Computed values

| Crystal | Space group | Case | Method | Remark | Result | measured |
|---|---|---|---|---|---|---|
| ScTaC2 | Fd-3m | - | r2SCAN | - | average volume per atom 11.7 Å^3/atom | - |
| monoclinic sodium rhodium hydride Na3RhH6 | #14 | - | r2SCAN | - | average volume per atom 10.6 Å^3/atom | - |
| trigonal vanadium zirconium nitride VZr2N3 | #164 | - | PBE | doubtful | average DOS within approximately ±0.2 eV of the Fermi level 0.503 states/eV per atom | - |
| AlBO3 | R-3c | - | r2SCAN with independent particles and HSE06's gap, at 589 nm | - | refractive index n (λ = 589 nm) 1.95 | - |
| β-As2Te3 | - | - | optB86b-vdW | - | theoretical density 6.29 g/cc; formation energy ΔEcp relative to the most competing phases 6 meV/atom | As2Te3 (C2/m): density 6 g/cm³ (300 K) |
| orthorhombic intermetallic Mn5RhIr2 | #65 | transition: Curie | PBE force theorem | - | θCW (magnetic force theorem) -1616 K | - |
| hexagonal rubidium manganese chloride RbMnCl3 | #194 | - | r2SCAN+U | - | average volume per atom 27.2 Å^3/atom | - |
| hexagonal La2O3 | P-3m1 | at 2 GPa | r2SCAN | - | calculated direct band gap 4.363 eV | La2O3 (C-form, Ia-3): optical gap 5.6 eV (film, onset of strong absorption, UV absorption edge) |
| trigonal intermetallic Li2SrMg2Pt | #164 | - | PBEsol | - | theoretical density 4.08 g/cc; DOS at the Fermi level 0.57 per eV per atom | - |
| orthorhombic magnesium manganese hydride Mg2MnH7 | #44 | - | r2SCAN | - | theoretical density 2.56 g/cc; formation energy ΔEcp relative to the most competing phases 40 meV/atom; E_coh 2.48 eV per atom | - |
| cubic hafnium nickel germanide HfNiGe | #216 | - | PET-OMAD-S (machine-learned potential) | - | average volume per atom 16.2 Å^3/atom | - |
| Pt2Al3 | P-3m1 | +0.5% uniaxial strain along [0001] | r2SCAN | - | bulk resistivity × MFP, c direction 28.38 10⁻¹⁶ Ω m²; strain-induced change in total energy 0.331 meV/atom; applied uniaxial stress (σ > 0 for tension) 1.300 GPa | - |
| aluminum arsenide AlAs | - | +3% uniaxial strain along [001] | PBE | - | strain-induced change in total energy 4.915 meV/atom; applied uniaxial stress (σ > 0 for tension) 2.299 GPa | - |
| orthorhombic lutetium tin germanide Lu3Sn2Ge3 | #63 | - | r2SCAN+rVV10 | - | largest principal value of the plasma frequency tensor 5.21 eV; ħω_p,max − ħω_p,min 3.51 eV | - |
| GaAs with 45% GaSb, doped with 10^19.62 cm⁻³ Be, grown at 700 °C with anion share 0.59 | - | - | r2SCAN | in holes, at the solubility limit | base-10 logarithm of the doping limit per cm³ 20.55 | - |
| monoclinic barium neodymium bismuth oxide Ba2NdBiO6 | #14 | compare: mixture | PBEsol against the same mixture | - | E(compound) − E(competing-phase mixture) in PBEsol -59 meV/atom | - |
| B2 RhAl | #221 | - | PBEsol | - | average DOS within approximately ±0.2 eV of the Fermi level 0.297 states/eV per atom; ⟨vF⟩ 5.380 10⁵ m/s; Voigt–Reuss–Hill shear modulus 100.0 GPa; modulus of elasticity (Hill average) 259.4 GPa; elastic constant C11 314.3 GPa; elastic constant C12 162.5 GPa | - |
| tetragonal potassium lithium niobium oxide K2LiNbO4 | #82 | - | r2SCAN | - | theoretical density 3.10 g/cc; formation energy ΔEcp relative to the most competing phases 26 meV/atom; E_coh 5.08 eV per atom | - |
| orthorhombic lead tantalum oxide PbTa2O6 | #35 | - | r2SCAN | - | net magnetization 0.00 Bohr magnetons per atom | - |
| tetragonal NaS4I | #141 | - | PBEsol | - | lowest ω_opt(Γ) (< 0 if imaginary) -126.2 1/cm | - |
| monoclinic zinc manganese iodide Zn2MnI6 | #13 | - | r2SCAN+U+rVV10 | - | highest magnetic moment on any atom 4.44 μB; saturation magnetization 0.00 T; energy by which FM order is favored over the best competing order -106 meV per magnetic atom | - |
| BaGa3Ge | I4mm | - | r2SCAN | - | solar absorptance αs (flat surface) 38 %; plasmonic figure of merit −ε′/ε″ at 250 nm 0.95; spectral reflectance at 250 nm 61 %; luminous transmittance in daylight (10 nm film) 16 % | - |
| LiPdH | P4/mmm | - | linear response in PBEsol | - | λep 0.26 | - |
| Sc2Sn3S7 | C2/m | - | HSE06 | - | calculated band gap Eg 1.61 eV | - |
| hexagonal magnesium mercury antimonide Mg5Hg3Sb | #193 | - | r2SCAN | - | average volume per atom 22.0 Å^3/atom | - |
| trigonal platinum zirconium selenide Pt2ZrSe6 | #162 | - | HSE06 | - | calculated band gap Eg 1.31 eV | - |
| tetragonal V3As2O9 | #100 | - | r2SCAN+U+rVV10 | - | average volume per atom 12.2 Å^3/atom | - |
| hexagonal sodium tantalum oxide Na2Ta3O6 | #182 | - | r2SCAN+rVV10 | - | theoretical density 8.78 g/cc; formation energy ΔEcp relative to the most competing phases 74 meV/atom; E_coh 6.63 eV per atom; DOS at the Fermi level 0.15 per eV per atom | - |
| BeCO3 | R3c | - | r2SCAN+rVV10 | - | theoretical density 2.36 g/cc; formation energy ΔEcp relative to the most competing phases 143 meV/atom; E_coh 5.98 eV per atom | - |
| tetragonal intermetallic BaAu4Ga4 | #97 | - | r2SCAN | - | average volume per atom 22.7 Å^3/atom | - |
| tetragonal tin fluoride SnF2 | #90 | - | r2SCAN | - | net magnetization 0.00 Bohr magnetons per atom | - |
| half-Heusler LiCdAs | - | - | r2SCAN+rVV10 | - | theoretical density 5.29 g/cc; formation energy ΔEcp relative to the most competing phases -74 meV/atom; E_coh 2.58 eV per atom | - |